Ta$_2$TiCN$_2$ (P$\bar{6}$m2, #187) was studied in PET-MAD-S 1.6 (machine-learned potential), where its average volume per atom equals 10.6 Å³ per atom.